DFT results

r2SCAN+rVV10 predicts that monoclinic Cs2SiSe4 in No. 12 has an elastic constant (C46) of -0.8 GPa.

DFT-r2SCAN gives orthorhombic rubidium tetracyanoplatinate (Rb2Pt(CN)4) in No. 74 an elastic constant (C44) of 7.5 GPa, an elastic constant (C55) of 3.4 GPa and an elastic constant (C66) of 2.5 GPa.

DFT-r2SCAN predicts that Co3Ir5 in Cmmm has an elastic constant (C11) of 426 GPa, an elastic constant (C12) of 216 GPa, an elastic constant (C13) of 213 GPa, an elastic constant (C22) of 427 GPa, an elastic constant (C23) of 194 GPa and an elastic constant (C33) of 429 GPa.

DFT-r2SCAN gives ReCoB in Pnma an elastic constant (C11) of 531 GPa, an elastic constant (C12) of 350 GPa, an elastic constant (C13) of 220 GPa, an elastic constant (C22) of 433 GPa, an elastic constant (C23) of 330 GPa and an elastic constant (C33) of 607 GPa.

r2SCAN+U predicts that rhombohedral MgZnMn2O6 in No. 146 has an elastic constant (C15) of 4.1 GPa.

DFT-r2SCAN gives NdAgPb in P63mc an elastic constant (C11) of 124 GPa, an elastic constant (C12) of 60.8 GPa, an elastic constant (C13) of 37.2 GPa, an elastic constant (C33) of 97.9 GPa and an elastic constant (C44) of 44.9 GPa.

r2SCAN+rVV10 and r2SCAN predicts that monoclinic Sn4Se3S in No. 6 has an elastic constant (C46) of 0.0 GPa.

r2SCAN+rVV10 predicts that monoclinic As2Se2S in No. 12 has an elastic constant (C44) of 2.8 GPa, an elastic constant (C55) of 10.3 GPa, an elastic constant (C66) of 10.5 GPa, an elastic constant (C15) of -1.5 GPa, an elastic constant (C25) of -2.9 GPa and an elastic constant (C35) of -1.2 GPa.

r2SCAN+U+rVV10 gives arupite (Ni3(PO4)2·8H2O) an elastic constant (C46) of -0.1 GPa.

DFT-r2SCAN predicts that LiGaCl3 in Pnma has an elastic constant (C44) of 8.9 GPa, an elastic constant (C55) of 10.5 GPa and an elastic constant (C66) of 10.9 GPa.

DFT-r2SCAN gives monoclinic indium antimonate (InSbO4) in No. 14 an elastic constant (C11) of 272 GPa, an elastic constant (C12) of 149 GPa, an elastic constant (C13) of 141 GPa, an elastic constant (C22) of 239 GPa, an elastic constant (C23) of 152 GPa and an elastic constant (C33) of 357 GPa.

r2SCAN+rVV10 gives monoclinic Cs2Hg3I8 in No. 8 an elastic constant (C46) of -2.5 GPa.